{"compound": "In0.0625Al0.1875Ga0.75As0.1875Sb0.8125/AlxGa1−xSb (x = 0.1875) heterojunction grown on Al0.5625Ga0.4375Sb(001)", "method": "HSE06 + spin-orbit coupling", "electron barrier from the first layer into the second [eV]": 0.240, "hole barrier from the first layer into the second [eV]": -0.0497, "calculated first layer's gap [eV]": 0.554, "calculated second layer's gap [eV]": 0.745}
{"compound": "β-AlGaO3/β-(AlxGa1−x)2O3 (x = 0.75) heterojunction grown on β-AlGaO3(001)", "method": "a dielectric-dependent hybrid + spin-orbit coupling", "electron barrier from the first layer into the second [eV]": 0.380, "calculated first layer's gap [eV]": 6.349, "calculated second layer's gap [eV]": 6.909}
{"compound": "GaAs1−xSbx (x = 0.75)/AlAs heterojunction grown on In0.297Ga0.703As(110)", "method": "HSE06 + spin-orbit coupling", "electron barrier from the first layer into the second [eV]": 0.0697, "hole barrier from the first layer into the second [eV]": 1.37, "calculated first layer's gap [eV]": 0.465, "calculated second layer's gap [eV]": 1.90}
{"compound": "ZnO/Mg0.3125Cd0.1875Zn0.5O on ZnO(0001)", "method": "HSE06 + spin-orbit coupling", "electron barrier from the first layer into the second [eV]": -0.059, "calculated first layer's gap [eV]": 2.472, "calculated second layer's gap [eV]": 2.675}
{"compound": "ZnSe/CdxMg1−xS (x = 0.25) heterojunction grown on ZnSe(001)", "method": "HSE06 + spin-orbit coupling", "electron barrier from the first layer into the second [eV]": 0.103, "hole barrier from the first layer into the second [eV]": 1.277, "calculated first layer's gap [eV]": 2.323, "calculated second layer's gap [eV]": 3.704}
{"compound": "InxAl1−xAs (x = 0.3125)/AlxGa1−xAs (x = 0.3125) heterojunction grown on AlAs(001)", "method": "HSE06 + spin-orbit coupling", "electron barrier from the first layer into the second [eV]": 0.010, "hole barrier from the first layer into the second [eV]": -0.095, "calculated first layer's gap [eV]": 1.776, "calculated second layer's gap [eV]": 1.691}
{"compound": "In0.0625Al0.25Ga0.6875N/GaN on GaN(10−10)", "method": "HSE06 + spin-orbit coupling", "electron barrier from the first layer into the second [eV]": -0.0925, "calculated first layer's gap [eV]": 3.46, "calculated second layer's gap [eV]": 3.22}
{"compound": "ZnxCd1−xS (x = 0.4375)/ZnxMg1−xS (x = 0.25) heterojunction grown on GaAs(110)", "method": "HSE06 + spin-orbit coupling", "electron barrier from the first layer into the second [eV]": 0.857, "hole barrier from the first layer into the second [eV]": 0.617, "calculated first layer's gap [eV]": 2.503, "calculated second layer's gap [eV]": 3.978}
{"compound": "AlAs0.5625Sb0.4375/GaAs0.25Sb0.75 on InP(001)", "method": "HSE06 + spin-orbit coupling", "electron barrier from the first layer into the second [eV]": -0.155, "hole barrier from the first layer into the second [eV]": -0.764, "calculated first layer's gap [eV]": 1.553, "calculated second layer's gap [eV]": 0.634}
{"compound": "In0.3125Al0.3125Ga0.375N/Al0.3125Ga0.6875N on ZnO(10−10)", "method": "HSE06 + spin-orbit coupling", "electron barrier from the first layer into the second [eV]": 0.680, "calculated first layer's gap [eV]": 2.76, "calculated second layer's gap [eV]": 3.51}
{"compound": "Al0.125Ga0.875P/In0.25Al0.75P on GaP(001)", "method": "HSE06 + spin-orbit coupling", "electron barrier from the first layer into the second [eV]": -0.438, "hole barrier from the first layer into the second [eV]": 0.224, "calculated first layer's gap [eV]": 2.230, "calculated second layer's gap [eV]": 2.017}
{"compound": "ZnxCd1−xS (x = 0.875)/HgxZn1−xS (x = 0.125) heterojunction grown on Hg0.125Zn0.875S(001)", "method": "HSE06 + spin-orbit coupling", "electron barrier from the first layer into the second [eV]": -0.246, "hole barrier from the first layer into the second [eV]": -0.113, "calculated first layer's gap [eV]": 3.128, "calculated second layer's gap [eV]": 2.769}
{"compound": "AlAs/Al0.1875Ga0.8125As0.9375Sb0.0625 on GaAs(001)", "method": "HSE06 + spin-orbit coupling", "electron barrier from the first layer into the second [eV]": 0.024, "hole barrier from the first layer into the second [eV]": -0.594, "calculated first layer's gap [eV]": 1.971, "calculated second layer's gap [eV]": 1.401}
{"compound": "InxAl1−xAs (x = 0.6875)/In0.625Al0.375As0.4375P0.5625 heterojunction grown on InP(001)", "method": "HSE06 + spin-orbit coupling", "electron barrier from the first layer into the second [eV]": 0.323, "hole barrier from the first layer into the second [eV]": 0.261, "calculated first layer's gap [eV]": 1.003, "calculated second layer's gap [eV]": 1.587}
{"compound": "Al0.0625Ga0.9375As0.5625Sb0.4375/In0.0625Al0.9375As0.8125Sb0.1875 heterojunction grown on InP(001)", "method": "HSE06 + spin-orbit coupling", "electron barrier from the first layer into the second [eV]": 0.252, "hole barrier from the first layer into the second [eV]": 0.552, "calculated first layer's gap [eV]": 0.764, "calculated second layer's gap [eV]": 1.568}
{"compound": "BiScO3/SrHfxSn1−xO3 (x = 0.5) heterojunction grown on Ba0.5Pb0.5SnO3(001)", "method": "a dielectric-dependent hybrid + spin-orbit coupling", "remark": "this method failed a lab check: barrier for electrons", "electron barrier from the first layer into the second [eV]": 1.906}
{"compound": "InxGa1−xAs (x = 0.875)/InxAl1−xAs (x = 0.3125) heterojunction grown on In0.375Al0.625As(001)", "method": "HSE06 + spin-orbit coupling", "electron barrier from the first layer into the second [eV]": 0.976, "hole barrier from the first layer into the second [eV]": 0.483, "calculated first layer's gap [eV]": 0.376, "calculated second layer's gap [eV]": 1.83}
{"compound": "InAs1−xPx (x = 0.4375)/InAs heterojunction grown on GaSb(001)", "method": "HSE06 + spin-orbit coupling", "electron barrier from the first layer into the second [eV]": -0.202, "hole barrier from the first layer into the second [eV]": -0.100, "calculated first layer's gap [eV]": 0.565, "calculated second layer's gap [eV]": 0.263}
{"compound": "GaAs/In0.125Al0.1875Ga0.6875As0.125P0.375Sb0.5 heterojunction grown on GaAs(001)", "method": "HSE06 + spin-orbit coupling", "electron barrier from the first layer into the second [eV]": 0.259, "hole barrier from the first layer into the second [eV]": -0.432, "calculated first layer's gap [eV]": 1.304, "calculated second layer's gap [eV]": 1.132}
{"compound": "β-Al0.25In0.25Ga1.5O3/β-Al0.25In0.5Ga1.25O3 on β-Al0.25In0.5Ga1.25O3(010)", "method": "a dielectric-dependent hybrid + spin-orbit coupling", "electron barrier from the first layer into the second [eV]": -0.186, "calculated first layer's gap [eV]": 4.81, "calculated second layer's gap [eV]": 4.54}
{"compound": "GaN/AlxGa1−xN (x = 0.5) heterojunction grown on GaN(0001)", "method": "HSE06 + spin-orbit coupling", "electron barrier from the first layer into the second [eV]": 0.559, "calculated first layer's gap [eV]": 3.223, "calculated second layer's gap [eV]": 4.121}
{"compound": "β-Ga2O3/β-Al1.25Ga0.75O3 on β-Al0.25Ga1.75O3(−201)", "method": "a dielectric-dependent hybrid + spin-orbit coupling", "electron barrier from the first layer into the second [eV]": 1.054, "calculated first layer's gap [eV]": 5.118, "calculated second layer's gap [eV]": 6.442}
{"compound": "AlAs1−xPx (x = 0.375)/AlAs heterojunction grown on GaAs(001)", "method": "HSE06 + spin-orbit coupling", "electron barrier from the first layer into the second [eV]": 0.166, "hole barrier from the first layer into the second [eV]": -0.129, "calculated first layer's gap [eV]": 1.93, "calculated second layer's gap [eV]": 1.97}
{"compound": "InAs1−xSbx (x = 0.0625)/AlAs1−xSbx (x = 0.875) heterojunction grown on InAs(001)", "method": "HSE06 + spin-orbit coupling", "electron barrier from the first layer into the second [eV]": 1.35, "hole barrier from the first layer into the second [eV]": -0.0652, "calculated first layer's gap [eV]": 0.212, "calculated second layer's gap [eV]": 1.50}